## Al7GaAs8 (space group Pm)
DFT-LDA results
conventional cell volume: 359.1 Å³
number of formula units Z: 1

## In4P2AsSb (space group R3m)
PBEsol+D3 results
unit cell volume (hexagonal axes, 24 atoms): 675.2 Å³

## BaMg2Ag3 (space group Cmcm)
r2SCAN meta-GGA results
unit cell volume: 601.7 Å³
number of atoms in the cell: 24

## MoFe2Al (space group I4/mmm)
r2SCAN meta-GGA results
unit cell volume (8 atoms): 103.5 Å³

## YRu2GaSi (space group I4mm)
MACE-MPA-0 (machine-learned potential) results
unit cell volume: 177.2 Å³
number of formula units Z: 2
volume per atom: 17.72 Å³

## CoCu2Ti (space group P4mm)
PET-OMat-S (machine-learned potential) results
unit cell volume: 50.60 Å³
number of formula units Z: 1
volume per atom: 12.65 Å³

## Ba2PdWO6 (space group Fm-3m)
MACE-MPA-0 (machine-learned potential) results
unit cell volume (Z = 4): 592.5 Å³

## Mg2CdB30C6N24 (space group P-3)
r2SCAN meta-GGA results
volume of the unit cell: 598.5 Å³
number of atoms in the cell: 63

## NbRh2Zn (space group I4/mmm)
r2SCAN meta-GGA results
unit cell volume: 116.5 Å³
number of formula units Z: 2
volume per atom: 14.56 Å³

## Kr (space group Fm-3m)
DFT-LDA results
cell volume V: 151.1 Å³
number of atoms in the cell: 4

## Ca3Ni4Si4N3 (space group I4/mmm)
r2SCAN meta-GGA results
conventional cell volume: 386.1 Å³
number of formula units Z: 2

## V2MoPd (space group P4/mmm)
PET-OMAD-S (machine-learned potential) results
volume of the conventional unit cell: 55.95 Å³
number of atoms in the cell: 4

## TiCo (space group Pm-3m)
EAM (force field) results
unit cell volume (2 atoms): 28.36 Å³
volume per atom: 14.18 Å³

## Ag3Cu (space group P4/nmm)
EAM (force field) results
unit cell volume (8 atoms): 125.9 Å³

## TiCoAl5 (space group P4/mmm)
SCAN results
unit cell volume (Z = 1): 104.5 Å³

## Cr2Pt3Cu (space group P4/mmm)
DFT (PBEsol) results
conventional cell volume (6 atoms): 78.97 Å³
volume per atom: 13.16 Å³

## BaMgCu2 (space group R-3m)
r2SCAN+rVV10+SOC results
unit cell volume (hexagonal axes, Z = 3): 292.4 Å³

## Cr2Ga (space group I4/mmm)
SevenNet-l3i5 (machine-learned potential) results
volume of the unit cell (6 atoms): 75.65 Å³

## InAlN2 (space group P4/mmm)
DFT (PBE) results
conventional cell volume (4 atoms): 44.58 Å³

## SrCaSi (space group F-43m)
OFR2 results
unit cell volume (12 atoms): 396.3 Å³

## Zn2Ga10Sn (space group Fmmm)
r2SCAN meta-GGA results
volume of the conventional unit cell (Z = 4): 972.4 Å³
volume per atom: 18.70 Å³

## D022 TaAl3
DFT (PBE) results
unit-cell volume: 127.4 Å³
number of formula units Z: 2
volume per atom: 15.93 Å³

## Ti2Mo2N3 (space group I4/mmm)
r2SCAN+SOC results
conventional cell volume: 149.5 Å³
number of formula units Z: 2
volume per atom: 10.68 Å³

## Hf3SiC (space group Cmcm)
PET-OMAD-S (machine-learned potential) results
conventional cell volume (20 atoms): 322.4 Å³